| crystal | space group | theory | remark | result |
|---|---|---|---|---|
| Ni | I4/mmm | EAM (force field) | - | unit-cell volume (2 atoms) 21.85 Å³ |
| ZnGa2HfS6 | P1 | r2SCAN+rVV10 | - | cell volume (Z = 8) 1674 Å³ |
| CaTe2O5 | P21/c | PBE+D3 | - | volume of the unit cell 537.9 Å³; number of atoms in the cell 32 |
| RbCdSbBr6 | P312 | r2SCAN | - | unit cell volume (Z = 1) 343.4 Å³ |
| HfSi2GeO8 | Cm | AM05 | - | volume of the conventional unit cell 253.8 Å³; number of atoms in the cell 24 |
| Ag2Ga2GeO6 | C2/m | HISS | - | cell volume (Z = 2) 274.8 Å³ |
| La3PdSi3 | Imm2 | r2SCAN | - | cell volume 343.3 Å³; number of formula units Z 2 |
| Ag3AuCd4Sb4 | P-43m | PET-OMAD-S (machine-learned potential) | - | unit cell volume 281.2 Å³; number of atoms in the cell 12 |
| Ba2Al7Sn | P-4m2 | OFR2 | - | unit cell volume (10 atoms) 240.7 Å³ |
| wurtzite cadmium oxide | - | PBE | - | conventional cell volume (Z = 2) 68.39 Å³ |
| Ba3SbBO3 | P63/mmc | r2SCAN | - | volume of the conventional unit cell 397.3 Å³; number of atoms in the cell 16 |
| Ru2PtAl4 | R-3m | vdW-DF3-opt1 | - | unit cell volume (hexagonal axes, 21 atoms) 313.9 Å³; volume per atom 14.95 Å³ |
| LuY3S4I4 | Cmm2 | r2SCAN+rVV10 | - | unit cell volume (24 atoms) 805.2 Å³ |
| Sc2Bi2Se4TeS | C2/m | r2SCAN+rVV10 | - | cell volume V (20 atoms) 545.5 Å³ |
| PbCu2Ge2O7 | Cmcm | r2SCAN+U | - | unit cell volume 698.9 Å³; number of atoms in the cell 48; volume per atom 14.56 Å³ |
| SnCuO2 | P4mm | LDA | doubtful: it relaxed to a cell whose proportions differ from the given one's by over 8% | cell volume (4 atoms) 54.28 Å³ |
| cubic perovskite cesium tin bromide | - | PET-OMat-S (machine-learned potential) | - | unit cell volume (5 atoms) 205.6 Å³ |
| barium zirconate | R-3c | PBEsol | - | volume of the unit cell (hexagonal axes, Z = 6) 437.8 Å³ |
| niobium pentoxide | I-4 | r2SCAN | - | cell volume (Z = 10) 962.5 Å³; volume per atom 13.75 Å³ |
| SnGeSi | C2 | vdW-DF-C09 | - | unit cell volume (Z = 4) 311.8 Å³; volume per atom 25.98 Å³ |
| CaV4CoInSi | P4/mbm | r2SCAN | - | conventional cell volume 545.3 Å³; number of atoms in the cell 32 |
| Ba4Zn2O | P4/mmm | r2SCAN | - | unit cell volume 222.7 Å³; number of atoms in the cell 7 |
| potassium barium phosphate | Pnma | r2SCAN+rVV10 | - | conventional cell volume 428.7 Å³; number of atoms in the cell 28 |
| Sb | Pm-3m | SevenNet-0 (machine-learned potential) | - | unit cell volume 29.98 Å³; number of atoms in the cell 1 |
| BiScTe3 | Cm | PET-MAD-S 1.6+D3(BJ) (machine-learned potential) | - | volume of the unit cell (Z = 2) 319.1 Å³; volume per atom 31.91 Å³ |
| potassium oxide | Pnma | PET-OMAD-S (machine-learned potential) | - | unit cell volume (Z = 4) 235.7 Å³ |
| YAlN2 | P4/mmm | rSCAN | - | conventional cell volume 48.02 Å³; number of atoms in the cell 4 |
| antimony trisulfide | Pmn21 | rVV10 | - | conventional cell volume 299.1 Å³; number of formula units Z 2 |
| Zr2As2O | C2/m | PBEsol | - | unit-cell volume (20 atoms) 381.6 Å³ |
| fluorite-type silica | Fm-3m | r2SCAN | - | conventional cell volume 93.05 Å³; number of formula units Z 4 |
| CsCl-type LiAg | Pm-3m | PBE | - | unit cell volume (Z = 1) 31.97 Å³; volume per atom 15.99 Å³ |
| Ca2PdZn2 | C2/m | PBEsol | - | volume of the conventional unit cell 212.2 Å³; number of atoms in the cell 10 |